Simulation summary

According to r2SCAN+rVV10, AgIn2AsSe2 (#119) has a ρ of 5.67 g cm⁻³, a decomposition energy (negative if stable) of 13 meV/atom and a crystal binding energy relative to isolated atoms of 3.25 eV atom⁻¹. At the r2SCAN+D4 level, Bi2PtTe4 (#166) shows a ρ of 8.85 g cm⁻³, a decomposition energy (negative if stable) of 157 meV/atom and a D(EF) of 0.609 per eV per atom. According to r2SCAN meta-GGA, V3AlC (#63) has a ρ of 5.23 g cm⁻³. At the r2SCAN meta-GGA level, Ti2W2AlC3 (P63/mmc) shows a ρ of 9.43 g cm⁻³, a decomposition energy (negative if stable) of 8 meV/atom, a crystal binding energy relative to isolated atoms of 7.05 eV atom⁻¹ and a D(EF) of 0.36 per eV per atom. According to r2SCAN meta-GGA, Sc7Ti22TaW3N33 (#8) has a ρ of 6.49 g cm⁻³, a crystal binding energy relative to isolated atoms of 6.67 eV atom⁻¹ and a D(EF) of 0.29 per eV per atom. According to optB86b-vdW, SbTe (#164) has a ρ of 6.41 g cm⁻³, a decomposition energy (negative if stable) of 2 meV/atom and a D(EF) of 0.02 per eV per atom. At the r2SCAN meta-GGA level, InGa2AlAs4 (#115) shows a ρ of 4.992 g cm⁻³, a mean distance to the closest neighbouring atom of 2.484 angstrom, an a-axis lattice constant of 4.084 angstrom, a c-axis lattice parameter of 11.59 angstrom and an average distance from the As site to its 4 nearest neighbors of 2.505 angstrom. According to r2SCAN meta-GGA, Mg2TiRh3 (#164) has a ρ of 7.71 g cm⁻³, a decomposition energy (negative if stable) of 24 meV/atom, a crystal binding energy relative to isolated atoms of 4.80 eV atom⁻¹ and a D(EF) of 0.34 per eV per atom. According to a learned potential, melt-quenched amorphous Si0.71Mg0.2Al0.09O1.75 has a mass density of 2.363 g cm⁻³, a total atom concentration of 70.878 atoms/nm³ and a cation coordination number (average) of 4.143. At the r2SCAN meta-GGA level, K2LaBiTe4 (#10) shows a ρ of 5.069 g cm⁻³, a mean distance to the closest neighbouring atom of 3.284 angstrom, an a-axis lattice constant of 8.054 angstrom, a unit-cell parameter b of 4.647 angstrom, a c-axis lattice parameter of 8.626 angstrom and a lattice angle β of the conventional cell of 108.2 degrees. According to r2SCAN meta-GGA, Zn3O (#5) has a ρ of 6.61 g cm⁻³, a decomposition energy (negative if stable) of 37 meV/atom, a crystal binding energy relative to isolated atoms of 2.60 eV atom⁻¹ and a D(EF) of 0.11 per eV per atom. According to r2SCAN+rVV10, Cd3ZnSe4 (P-43m) has a ρ of 5.56 g cm⁻³, a decomposition energy (negative if stable) of 8 meV/atom and a crystal binding energy relative to isolated atoms of 2.79 eV atom⁻¹. At the r2SCAN+rVV10 level, Hg2WO4 (#15) shows a ρ of 9.67 g cm⁻³, a decomposition energy (negative if stable) of -24 meV/atom and a crystal binding energy relative to isolated atoms of 4.55 eV atom⁻¹. At the DFT (PBEsol) level, LaFe6Pd2TlSb24 (P2) shows a ρ of 8.30 g cm⁻³ and a decomposition energy (negative if stable) of -10 meV/atom. At the r2SCAN meta-GGA level, Li2PdCu (#225) shows a ρ of 6.12 g cm⁻³, a decomposition energy (negative if stable) of 73 meV/atom, a crystal binding energy relative to isolated atoms of 2.97 eV atom⁻¹ and a D(EF) of 0.24 per eV per atom. According to a learned potential, melt-quenched amorphous silicon strontium titanium oxynitride (Sr/(Si+Sr+Ti) = 0.47, Ti/(Si+Sr+Ti) = 0.05, N/(N+O) = 0.39) has a mass density of 3.722 g cm⁻³, a total atom concentration of 66.767 atoms/nm³ and a cation coordination number (average) of 5.343. According to r2SCAN meta-GGA, Sc16OsW15N48 (#1) has a ρ of 7.78 g cm⁻³ and a crystal binding energy relative to isolated atoms of 6.33 eV atom⁻¹. According to r2SCAN meta-GGA, Y2ZrO5 (#62) has a ρ of 6.15 g cm⁻³, a decomposition energy (negative if stable) of 30 meV/atom and a crystal binding energy relative to isolated atoms of 7.34 eV atom⁻¹. At the r2SCAN meta-GGA level, MnCuAl2 (#123) shows a ρ of 5.35 g cm⁻³, a decomposition energy (negative if stable) of 6 meV/atom and a D(EF) of 0.35 per eV per atom. According to r2SCAN meta-GGA, Ti5Nb2Pt (#139) has a ρ of 7.74 g cm⁻³. At the r2SCAN meta-GGA level, Zn3O(SO4)2 (#63) shows a ρ of 3.88 g cm⁻³. According to r2SCAN meta-GGA, MnAl3Ge (#44) has a ρ of 4.21 g cm⁻³, a decomposition energy (negative if stable) of 87 meV/atom, a crystal binding energy relative to isolated atoms of 3.67 eV atom⁻¹ and a D(EF) of 0.34 per eV per atom. At the r2SCAN+rVV10 level, Ag2ZnSnS4 (I-42m) shows a ρ of 4.86 g cm⁻³, a decomposition energy (negative if stable) of 27 meV/atom and a crystal binding energy relative to isolated atoms of 3.42 eV atom⁻¹. As measured, Ag2ZnSnS4 (pirquitasite, I-4) has a density of 4.822 g/cm³ (calculated from X-ray cell, X-ray diffraction). According to r2SCAN meta-GGA, BaSrCu2S3 (C2/m) has a ρ of 4.74 g cm⁻³, a decomposition energy (negative if stable) of 52 meV/atom and a crystal binding energy relative to isolated atoms of 4.39 eV atom⁻¹.